DFT results

Calculations on valence-band holes in Au1 N2 Te1 (P-1, triclinic) with HSE06 + spin-orbit coupling yield an absolute Seebeck coefficient S(T = 300 K) at doping level N = 1e+18 cm⁻³ of 532 μV K⁻¹, an absolute Seebeck coefficient S(T = 300 K) at doping level N = 1e+19 cm⁻³ of 334 μV K⁻¹, an absolute Seebeck coefficient S(T = 300 K) at doping level N = 1e+20 cm⁻³ of 140 μV K⁻¹ and an absolute Seebeck coefficient S(T = 300 K) at doping level N = 1e+21 cm⁻³ of 21 μV K⁻¹.

Calculations on valence-band holes in lead zirconium oxide (PbZrO3) (Pnma, orthorhombic) with r²SCAN + spin-orbit coupling yield an absolute Seebeck coefficient S(T = 300 K) at doping level N = 1e+18 cm⁻³ of 591 μV K⁻¹, an absolute Seebeck coefficient S(T = 300 K) at doping level N = 1e+19 cm⁻³ of 394 μV K⁻¹, an absolute Seebeck coefficient S(T = 300 K) at doping level N = 1e+20 cm⁻³ of 207 μV K⁻¹ and an absolute Seebeck coefficient S(T = 300 K) at doping level N = 1e+21 cm⁻³ of 70 μV K⁻¹.

With r²SCAN + spin-orbit coupling, we obtain for valence-band holes in strontium metatantalate (SrTa2O6) (P4/mmm, tetragonal) an absolute Seebeck coefficient S(T = 300 K) at doping level N = 1e+18 cm⁻³ of 709 μV K⁻¹, an absolute Seebeck coefficient S(T = 300 K) at doping level N = 1e+19 cm⁻³ of 511 μV K⁻¹, an absolute Seebeck coefficient S(T = 300 K) at doping level N = 1e+20 cm⁻³ of 315 μV K⁻¹ and an absolute Seebeck coefficient S(T = 300 K) at doping level N = 1e+21 cm⁻³ of 132 μV K⁻¹.

With HSE06 + spin-orbit coupling, we obtain for conduction electrons in orthorhombic calcium tin oxide an absolute Seebeck coefficient S(T = 300 K) at doping level N = 1e+18 cm⁻³ of -372 μV K⁻¹, an absolute Seebeck coefficient S(T = 300 K) at doping level N = 1e+19 cm⁻³ of -185 μV K⁻¹ and an absolute Seebeck coefficient S(T = 300 K) at doping level N = 1e+20 cm⁻³ of -55 μV K⁻¹.

With r²SCAN + spin-orbit coupling, we obtain for conduction electrons in monoclinic silver(I) carbonate (remark: The undoped crystal's own electrons and holes change the coefficient by 10 μV/K or more up to 10¹⁹ per cm³ at 900 K, and the second set's often at heavier doping and lower temperature too. Those values hang on the gap, and on giving electrons and holes the same relaxation time. r2SCAN usually makes a gap too narrow. HSE06 gives these bands a gap of 1.87 eV) an absolute Seebeck coefficient S(T = 300 K) at doping level N = 1e+18 cm⁻³ of -479 μV K⁻¹, an absolute Seebeck coefficient S(T = 300 K) at doping level N = 1e+19 cm⁻³ of -284 μV K⁻¹, an absolute Seebeck coefficient S(T = 300 K) at doping level N = 1e+20 cm⁻³ of -112 μV K⁻¹ and an absolute Seebeck coefficient S(T = 300 K) at doping level N = 1e+21 cm⁻³ of -28 μV K⁻¹.

With r²SCAN + spin-orbit coupling, we obtain for conduction electrons in Ge1 O6 Ti2 (Ibam, orthorhombic) an absolute Seebeck coefficient S(T = 300 K) at doping level N = 1e+18 cm⁻³ of -638 μV K⁻¹, an absolute Seebeck coefficient S(T = 300 K) at doping level N = 1e+19 cm⁻³ of -441 μV K⁻¹, an absolute Seebeck coefficient S(T = 300 K) at doping level N = 1e+20 cm⁻³ of -255 μV K⁻¹ and an absolute Seebeck coefficient S(T = 300 K) at doping level N = 1e+21 cm⁻³ of -128 μV K⁻¹.

With r²SCAN + spin-orbit coupling, we obtain for electrons in Sr2TaN3 (Cmc21) an absolute Seebeck coefficient S(T = 300 K) at doping level N = 1e+18 cm⁻³ of -416 μV K⁻¹, an absolute Seebeck coefficient S(T = 300 K) at doping level N = 1e+19 cm⁻³ of -224 μV K⁻¹, an absolute Seebeck coefficient S(T = 300 K) at doping level N = 1e+20 cm⁻³ of -74 μV K⁻¹ and an absolute Seebeck coefficient S(T = 300 K) at doping level N = 1e+21 cm⁻³ of -51 μV K⁻¹.

Calculations on valence-band holes in Al1 Bi1 O3 (Pcca, orthorhombic) with r²SCAN + spin-orbit coupling yield an absolute Seebeck coefficient S(T = 300 K) at doping level N = 1e+18 cm⁻³ of 591 μV K⁻¹, an absolute Seebeck coefficient S(T = 300 K) at doping level N = 1e+19 cm⁻³ of 394 μV K⁻¹, an absolute Seebeck coefficient S(T = 300 K) at doping level N = 1e+20 cm⁻³ of 211 μV K⁻¹ and an absolute Seebeck coefficient S(T = 300 K) at doping level N = 1e+21 cm⁻³ of 75 μV K⁻¹.

With r²SCAN + spin-orbit coupling, we obtain for holes in Ba2SnSe2S2 (P21/m) an absolute Seebeck coefficient S(T = 300 K) at doping level N = 1e+18 cm⁻³ of 488 μV K⁻¹, an absolute Seebeck coefficient S(T = 300 K) at doping level N = 1e+19 cm⁻³ of 294 μV K⁻¹, an absolute Seebeck coefficient S(T = 300 K) at doping level N = 1e+20 cm⁻³ of 125 μV K⁻¹ and an absolute Seebeck coefficient S(T = 300 K) at doping level N = 1e+21 cm⁻³ of 24 μV K⁻¹.

With HSE06 + spin-orbit coupling, we obtain for conduction electrons in silver metatitanate (Ag2TiO3) (C2/c, monoclinic) an absolute Seebeck coefficient S(T = 300 K) at doping level N = 1e+18 cm⁻³ of -524 μV K⁻¹, an absolute Seebeck coefficient S(T = 300 K) at doping level N = 1e+19 cm⁻³ of -328 μV K⁻¹, an absolute Seebeck coefficient S(T = 300 K) at doping level N = 1e+20 cm⁻³ of -153 μV K⁻¹ and an absolute Seebeck coefficient S(T = 300 K) at doping level N = 1e+21 cm⁻³ of -37 μV K⁻¹.

Calculations on conduction electrons in α-tin(II) selenide (Pnma, orthorhombic) with r²SCAN + spin-orbit coupling (remark: The undoped crystal's own electrons and holes change the coefficient by 10 μV/K or more up to 10¹⁸ per cm³ at 900 K, and the second set's often at heavier doping and lower temperature too. Those values hang on the gap, and on giving electrons and holes the same relaxation time. r2SCAN usually makes a gap too narrow. HSE06 gives these bands a gap of 1.01 eV) yield an absolute Seebeck coefficient S(T = 300 K) at doping level N = 1e+18 cm⁻³ of -381 μV K⁻¹, an absolute Seebeck coefficient S(T = 300 K) at doping level N = 1e+19 cm⁻³ of -194 μV K⁻¹, an absolute Seebeck coefficient S(T = 300 K) at doping level N = 1e+20 cm⁻³ of -101 μV K⁻¹ and an absolute Seebeck coefficient S(T = 300 K) at doping level N = 1e+21 cm⁻³ of -36 μV K⁻¹.

With r²SCAN + spin-orbit coupling, we obtain for valence-band holes in In2 S2 Se2 Sr1 (Cccm, orthorhombic) an absolute Seebeck coefficient S(T = 300 K) at doping level N = 1e+18 cm⁻³ of 589 μV K⁻¹, an absolute Seebeck coefficient S(T = 300 K) at doping level N = 1e+19 cm⁻³ of 392 μV K⁻¹, an absolute Seebeck coefficient S(T = 300 K) at doping level N = 1e+20 cm⁻³ of 204 μV K⁻¹ and an absolute Seebeck coefficient S(T = 300 K) at doping level N = 1e+21 cm⁻³ of 66 μV K⁻¹.

Calculations on holes in CuBeGaSe3 (Cm) with r²SCAN + spin-orbit coupling (remark: The undoped crystal's own electrons and holes change the coefficient by 10 μV/K or more up to 10¹⁸ per cm³ at 900 K, and the second set's often at heavier doping and lower temperature too. Those values hang on the gap, and on giving electrons and holes the same relaxation time. r2SCAN usually makes a gap too narrow. HSE06 gives these bands a gap of 1.78 eV) yield an absolute Seebeck coefficient S(T = 300 K) at doping level N = 1e+18 cm⁻³ of 579 μV K⁻¹, an absolute Seebeck coefficient S(T = 300 K) at doping level N = 1e+19 cm⁻³ of 381 μV K⁻¹, an absolute Seebeck coefficient S(T = 300 K) at doping level N = 1e+20 cm⁻³ of 184 μV K⁻¹ and an absolute Seebeck coefficient S(T = 300 K) at doping level N = 1e+21 cm⁻³ of 33 μV K⁻¹.

Calculations on valence-band holes in Ca1 N2 O1 W1 (P1, triclinic) with r²SCAN + spin-orbit coupling (remark: The undoped crystal's own electrons and holes change the coefficient by 10 μV/K or more up to 10¹⁸ per cm³ at 900 K, and the second set's often at heavier doping and lower temperature too. Those values hang on the gap, and on giving electrons and holes the same relaxation time. r2SCAN usually makes a gap too narrow. HSE06 gives these bands a gap of 1.62 eV) yield an absolute Seebeck coefficient S(T = 300 K) at doping level N = 1e+18 cm⁻³ of 586 μV K⁻¹, an absolute Seebeck coefficient S(T = 300 K) at doping level N = 1e+19 cm⁻³ of 389 μV K⁻¹, an absolute Seebeck coefficient S(T = 300 K) at doping level N = 1e+20 cm⁻³ of 198 μV K⁻¹ and an absolute Seebeck coefficient S(T = 300 K) at doping level N = 1e+21 cm⁻³ of 54 μV K⁻¹.

Calculations on conduction electrons in As1 Ir1 S1 (Pca21, orthorhombic) with HSE06 + spin-orbit coupling yield an absolute Seebeck coefficient S(T = 300 K) at doping level N = 1e+18 cm⁻³ of -434 μV K⁻¹, an absolute Seebeck coefficient S(T = 300 K) at doping level N = 1e+19 cm⁻³ of -240 μV K⁻¹, an absolute Seebeck coefficient S(T = 300 K) at doping level N = 1e+20 cm⁻³ of -84 μV K⁻¹ and an absolute Seebeck coefficient S(T = 300 K) at doping level N = 1e+21 cm⁻³ of -21 μV K⁻¹.

With HSE06 + spin-orbit coupling, we obtain for valence-band holes in Ca1 Mo1 N3 (C2/m, monoclinic) an absolute Seebeck coefficient S(T = 300 K) at doping level N = 1e+18 cm⁻³ of 784 μV K⁻¹, an absolute Seebeck coefficient S(T = 300 K) at doping level N = 1e+19 cm⁻³ of 585 μV K⁻¹, an absolute Seebeck coefficient S(T = 300 K) at doping level N = 1e+20 cm⁻³ of 387 μV K⁻¹ and an absolute Seebeck coefficient S(T = 300 K) at doping level N = 1e+21 cm⁻³ of 186 μV K⁻¹.

Calculations on conduction electrons in Ba1 Ge1 Mg1 (P4/nmm, tetragonal) with HSE06 + spin-orbit coupling yield an absolute Seebeck coefficient S(T = 300 K) at doping level N = 1e+18 cm⁻³ of 14 μV K⁻¹, an absolute Seebeck coefficient S(T = 300 K) at doping level N = 1e+19 cm⁻³ of 14 μV K⁻¹, an absolute Seebeck coefficient S(T = 300 K) at doping level N = 1e+20 cm⁻³ of 11 μV K⁻¹ and an absolute Seebeck coefficient S(T = 300 K) at doping level N = 1e+21 cm⁻³ of -16 μV K⁻¹.

Calculations on valence-band holes in H3 Ni1 Zr1 (Cmcm, orthorhombic) with r²SCAN + spin-orbit coupling (remark: The undoped crystal's own electrons and holes change the coefficient by 10 μV/K or more up to 10²¹ per cm³ at 300 K, up to 10²¹ at 600 K and up to 10²¹ at 900 K, and the second set's often at heavier doping and lower temperature too. Those values hang on the overlap, and on giving electrons and holes the same relaxation time. r2SCAN can close a real gap) yield an absolute Seebeck coefficient S(T = 300 K) at doping level N = 1e+18 cm⁻³ of 1 μV K⁻¹, an absolute Seebeck coefficient S(T = 300 K) at doping level N = 1e+19 cm⁻³ of 1 μV K⁻¹, an absolute Seebeck coefficient S(T = 300 K) at doping level N = 1e+20 cm⁻³ of 1 μV K⁻¹ and an absolute Seebeck coefficient S(T = 300 K) at doping level N = 1e+21 cm⁻³ of 1 μV K⁻¹.

With HSE06 + spin-orbit coupling, we obtain for valence-band holes in Ba1 Mg1 O8 Se2 (R-3, rhombohedral) (remark: The holes are so heavy that they may hop rather than move in bands, which the calculation assumes) an absolute Seebeck coefficient S(T = 300 K) at doping level N = 1e+18 cm⁻³ of 740 μV K⁻¹, an absolute Seebeck coefficient S(T = 300 K) at doping level N = 1e+19 cm⁻³ of 542 μV K⁻¹, an absolute Seebeck coefficient S(T = 300 K) at doping level N = 1e+20 cm⁻³ of 347 μV K⁻¹ and an absolute Seebeck coefficient S(T = 300 K) at doping level N = 1e+21 cm⁻³ of 169 μV K⁻¹.

With HSE06 + spin-orbit coupling, we obtain for electrons in Cu3NbSeS3 (R3m) an absolute Seebeck coefficient S(T = 300 K) at doping level N = 1e+18 cm⁻³ of -612 μV K⁻¹, an absolute Seebeck coefficient S(T = 300 K) at doping level N = 1e+19 cm⁻³ of -414 μV K⁻¹, an absolute Seebeck coefficient S(T = 300 K) at doping level N = 1e+20 cm⁻³ of -222 μV K⁻¹ and an absolute Seebeck coefficient S(T = 300 K) at doping level N = 1e+21 cm⁻³ of -76 μV K⁻¹.

With r²SCAN + spin-orbit coupling, we obtain for electrons in YSe2 (P21/c) (remark: The undoped crystal's own electrons and holes change the coefficient by 10 μV/K or more up to 10¹⁸ per cm³ at 300 K, up to 10¹⁹ at 600 K and up to 10²⁰ at 900 K, and the second set's often at heavier doping and lower temperature too. Those values, of which some even have their sign reversed, hang on the gap, and on giving electrons and holes the same relaxation time. r2SCAN usually makes a gap too narrow. HSE06 gives these bands a gap of 0.54 eV) an absolute Seebeck coefficient S(T = 300 K) at doping level N = 1e+18 cm⁻³ of -353 μV K⁻¹, an absolute Seebeck coefficient S(T = 300 K) at doping level N = 1e+19 cm⁻³ of -192 μV K⁻¹ and an absolute Seebeck coefficient S(T = 300 K) at doping level N = 1e+20 cm⁻³ of -50 μV K⁻¹.

With HSE06 + spin-orbit coupling, we obtain for valence-band holes in Cu2 O5 S2 Sc2 Sr3 (I4/mmm, tetragonal) an absolute Seebeck coefficient S(T = 300 K) at doping level N = 1e+18 cm⁻³ of 620 μV K⁻¹, an absolute Seebeck coefficient S(T = 300 K) at doping level N = 1e+19 cm⁻³ of 422 μV K⁻¹, an absolute Seebeck coefficient S(T = 300 K) at doping level N = 1e+20 cm⁻³ of 225 μV K⁻¹ and an absolute Seebeck coefficient S(T = 300 K) at doping level N = 1e+21 cm⁻³ of 50 μV K⁻¹.

Calculations on holes in AgAlS2 (R-3m) with HSE06 + spin-orbit coupling yield an absolute Seebeck coefficient S(T = 300 K) at doping level N = 1e+18 cm⁻³ of 625 μV K⁻¹, an absolute Seebeck coefficient S(T = 300 K) at doping level N = 1e+19 cm⁻³ of 427 μV K⁻¹, an absolute Seebeck coefficient S(T = 300 K) at doping level N = 1e+20 cm⁻³ of 234 μV K⁻¹ and an absolute Seebeck coefficient S(T = 300 K) at doping level N = 1e+21 cm⁻³ of 73 μV K⁻¹.

Calculations on conduction electrons in Ca1 F8 O2 V2 (C2/m, monoclinic) with HSE06 + spin-orbit coupling (remark: The electrons are so heavy that they may hop rather than move in bands, which the calculation assumes) yield an absolute Seebeck coefficient S(T = 300 K) at doping level N = 1e+18 cm⁻³ of -796 μV K⁻¹, an absolute Seebeck coefficient S(T = 300 K) at doping level N = 1e+19 cm⁻³ of -598 μV K⁻¹, an absolute Seebeck coefficient S(T = 300 K) at doping level N = 1e+20 cm⁻³ of -400 μV K⁻¹ and an absolute Seebeck coefficient S(T = 300 K) at doping level N = 1e+21 cm⁻³ of -208 μV K⁻¹.

Calculations on electrons in RbErO2 (R-3m) with HSE06 hybrid DFT yield an absolute Seebeck coefficient S(T = 300 K) at doping level N = 1e+18 cm⁻³ of -524 μV K⁻¹, an absolute Seebeck coefficient S(T = 300 K) at doping level N = 1e+19 cm⁻³ of -328 μV K⁻¹, an absolute Seebeck coefficient S(T = 300 K) at doping level N = 1e+20 cm⁻³ of -146 μV K⁻¹ and an absolute Seebeck coefficient S(T = 300 K) at doping level N = 1e+21 cm⁻³ of -42 μV K⁻¹.

Calculations on conduction electrons in Cu2 S1 Se1 Te1 Zr1 (C2/m, monoclinic) with r²SCAN + spin-orbit coupling (remark: The undoped crystal's own electrons and holes change the coefficient by 10 μV/K or more up to 10¹⁸ per cm³ at 300 K, up to 10¹⁹ at 600 K and up to 10²⁰ at 900 K, and the second set's often at heavier doping and lower temperature too. Those values, of which some even have their sign reversed, hang on the gap, and on giving electrons and holes the same relaxation time. r2SCAN usually makes a gap too narrow. HSE06 gives these bands a gap of 0.70 eV) yield an absolute Seebeck coefficient S(T = 300 K) at doping level N = 1e+18 cm⁻³ of -483 μV K⁻¹, an absolute Seebeck coefficient S(T = 300 K) at doping level N = 1e+19 cm⁻³ of -304 μV K⁻¹, an absolute Seebeck coefficient S(T = 300 K) at doping level N = 1e+20 cm⁻³ of -128 μV K⁻¹ and an absolute Seebeck coefficient S(T = 300 K) at doping level N = 1e+21 cm⁻³ of -18 μV K⁻¹.

With r²SCAN + spin-orbit coupling, we obtain for conduction electrons in B6 Ba2 O12 Sr1 (R-3c, rhombohedral) an absolute Seebeck coefficient S(T = 300 K) at doping level N = 1e+18 cm⁻³ of -423 μV K⁻¹, an absolute Seebeck coefficient S(T = 300 K) at doping level N = 1e+19 cm⁻³ of -231 μV K⁻¹ and an absolute Seebeck coefficient S(T = 300 K) at doping level N = 1e+20 cm⁻³ of -79 μV K⁻¹.

Calculations on conduction electrons in Co1 P1 Pd1 (P4/nmm, tetragonal) with r²SCAN + spin-orbit coupling (remark: The undoped crystal's own electrons and holes change the coefficient by 10 μV/K or more up to 10²¹ per cm³ at 300 K, up to 10²¹ at 600 K and up to 10²¹ at 900 K, and the second set's often at heavier doping and lower temperature too. Those values hang on the overlap, and on giving electrons and holes the same relaxation time. r2SCAN can close a real gap. HSE06 gives these bands no gap) yield an absolute Seebeck coefficient S(T = 300 K) at doping level N = 1e+18 cm⁻³ of -29 μV K⁻¹, an absolute Seebeck coefficient S(T = 300 K) at doping level N = 1e+19 cm⁻³ of -29 μV K⁻¹, an absolute Seebeck coefficient S(T = 300 K) at doping level N = 1e+20 cm⁻³ of -30 μV K⁻¹ and an absolute Seebeck coefficient S(T = 300 K) at doping level N = 1e+21 cm⁻³ of -32 μV K⁻¹.

Calculations on valence-band holes in Al1 H6 K2 Li1 (R-3m, rhombohedral) with r²SCAN + spin-orbit coupling yield an absolute Seebeck coefficient S(T = 300 K) at doping level N = 1e+18 cm⁻³ of 576 μV K⁻¹, an absolute Seebeck coefficient S(T = 300 K) at doping level N = 1e+19 cm⁻³ of 379 μV K⁻¹, an absolute Seebeck coefficient S(T = 300 K) at doping level N = 1e+20 cm⁻³ of 191 μV K⁻¹ and an absolute Seebeck coefficient S(T = 300 K) at doping level N = 1e+21 cm⁻³ of 63 μV K⁻¹.

Calculations on conduction electrons in ordered ZnSnSb0.5As1.5 (C2, monoclinic) with r²SCAN + spin-orbit coupling (remark: The undoped crystal's own electrons and holes change the coefficient by 10 μV/K or more up to 10¹⁸ per cm³ at 600 K and up to 10¹⁹ at 900 K, and the second set's often at heavier doping and lower temperature too. Those values hang on the gap, and on giving electrons and holes the same relaxation time. r2SCAN usually makes a gap too narrow. HSE06 gives these bands a gap of 0.46 eV) yield an absolute Seebeck coefficient S(T = 300 K) at doping level N = 1e+18 cm⁻³ of -79 μV K⁻¹ and an absolute Seebeck coefficient S(T = 300 K) at doping level N = 1e+19 cm⁻³ of -57 μV K⁻¹.

Calculations on electrons in Sr2CaSe3 (P-3m1) with HSE06 + spin-orbit coupling yield an absolute Seebeck coefficient S(T = 300 K) at doping level N = 1e+18 cm⁻³ of -487 μV K⁻¹, an absolute Seebeck coefficient S(T = 300 K) at doping level N = 1e+19 cm⁻³ of -292 μV K⁻¹, an absolute Seebeck coefficient S(T = 300 K) at doping level N = 1e+20 cm⁻³ of -118 μV K⁻¹ and an absolute Seebeck coefficient S(T = 300 K) at doping level N = 1e+21 cm⁻³ of -30 μV K⁻¹.

Calculations on electrons in CaCu2F8 (I422) with r²SCAN + spin-orbit coupling yield an absolute Seebeck coefficient S(T = 300 K) at doping level N = 1e+18 cm⁻³ of -734 μV K⁻¹, an absolute Seebeck coefficient S(T = 300 K) at doping level N = 1e+19 cm⁻³ of -536 μV K⁻¹, an absolute Seebeck coefficient S(T = 300 K) at doping level N = 1e+20 cm⁻³ of -339 μV K⁻¹ and an absolute Seebeck coefficient S(T = 300 K) at doping level N = 1e+21 cm⁻³ of -152 μV K⁻¹.